Calculated properties

Compound	Symmetry	Method	Result
Cs₃Tl₃PbBr₈	R3̄m, #166	r²SCAN+rVV10	electric field gradient (EFG) V_zz at lead nuclei 0.93 ×10²¹ V/m²; Pb-site field-gradient asymmetry parameter 0.00
CuSnSeF	P4/nmm, #129	DFT-r2SCAN	electric field gradient (EFG) V_zz at copper nuclei -0.74 ×10²¹ V/m²; Cu-site field-gradient asymmetry parameter 0.00; abs(C_Q) for Cu 3.95 MHz; maximum copper nuclear quadrupole resonance (NQR) frequency 1.98 MHz; electric field gradient (EFG) V_zz at tin nuclei 4.07 ×10²¹ V/m²; Sn-site field-gradient asymmetry parameter 0.00
YCuAg	P2₁/c, #14	DFT-r2SCAN	electric field gradient (EFG) V_zz at yttrium nuclei -3.42 ×10²¹ V/m²; Y-site field-gradient asymmetry parameter 0.24; electric field gradient (EFG) V_zz at copper nuclei 4.57 ×10²¹ V/m²; Cu-site field-gradient asymmetry parameter 0.89; abs(C_Q) for Cu 24.3 MHz; maximum copper nuclear quadrupole resonance (NQR) frequency 13.7 MHz
KLiMn(CO₃)(PO₄)	P2₁, #4	r²SCAN+U	electric field gradient (EFG) V_zz at carbon nuclei 2.99 ×10²¹ V/m²; C-site field-gradient asymmetry parameter 0.39; electric field gradient (EFG) V_zz at phosphorus nuclei -1.98 ×10²¹ V/m²; P-site field-gradient asymmetry parameter 0.30
Ni₂RhIr₃	C2/c, #15	DFT-r2SCAN	electric field gradient (EFG) V_zz at nickel nuclei 1.28 ×10²¹ V/m²; Ni-site field-gradient asymmetry parameter 0.61; abs(C_Q) for Ni 5.01 MHz; maximum nickel nuclear quadrupole resonance (NQR) frequency 2.65 MHz; electric field gradient (EFG) V_zz at rhodium nuclei -2.32 ×10²¹ V/m²; Rh-site field-gradient asymmetry parameter 0.47
K₃CaIr₂O₉	P6₃/mmc, #194	DFT-r2SCAN	electric field gradient (EFG) V_zz at calcium nuclei 0.53 ×10²¹ V/m²; Ca-site field-gradient asymmetry parameter 0.00; abs(C_Q) for Ca 0.526 MHz; maximum calcium nuclear quadrupole resonance (NQR) frequency 0.113 MHz
KAgThS3	Cmcm	r²SCAN+rVV10	electric field gradient (EFG) V_zz at thorium nuclei -17.2 ×10²¹ V/m²; Th-site field-gradient asymmetry parameter 0.64; abs(C_Q) for Th 1295 MHz; maximum thorium nuclear quadrupole resonance (NQR) frequency 363 MHz
La₂Al	Pnma, #62	DFT-r2SCAN	electric field gradient (EFG) V_zz at aluminum nuclei -0.77 ×10²¹ V/m²; Al-site field-gradient asymmetry parameter 0.73; abs(C_Q) for Al 2.72 MHz; maximum aluminum nuclear quadrupole resonance (NQR) frequency 0.754 MHz
Pd₃In₂Sb₂	P2₁/c, #14	DFT-r2SCAN	electric field gradient (EFG) V_zz at indium nuclei 14.0 ×10²¹ V/m²; In-site field-gradient asymmetry parameter 0.25; abs(C_Q) for In 261 MHz; maximum indium nuclear quadrupole resonance (NQR) frequency 43.3 MHz; electric field gradient (EFG) V_zz at antimony nuclei 20.7 ×10²¹ V/m²; Sb-site field-gradient asymmetry parameter 0.12
C22H24CdCl2N8O2S2	P-1	r²SCAN+rVV10	electric field gradient (EFG) V_zz at cadmium nuclei 5.85 ×10²¹ V/m²; Cd-site field-gradient asymmetry parameter 0.77; electric field gradient (EFG) V_zz at oxygen nuclei -16.5 ×10²¹ V/m²; O-site field-gradient asymmetry parameter 0.83; abs(C_Q) for O 10.2 MHz; maximum oxygen nuclear quadrupole resonance (NQR) frequency 2.77 MHz
C₂H₇CeO₈S	P1̄, #2	r²SCAN+rVV10	electric field gradient (EFG) V_zz at sulfur nuclei -0.99 ×10²¹ V/m²; S-site field-gradient asymmetry parameter 0.87; abs(C_Q) for S 1.66 MHz; maximum sulfur nuclear quadrupole resonance (NQR) frequency 0.929 MHz
Hf₂Mn₇	C2/m, #12	DFT-r2SCAN	electric field gradient (EFG) V_zz at hafnium nuclei 5.05 ×10²¹ V/m²; Hf-site field-gradient asymmetry parameter 0.91; abs(C_Q) for Hf 411 MHz; maximum hafnium nuclear quadrupole resonance (NQR) frequency 80.4 MHz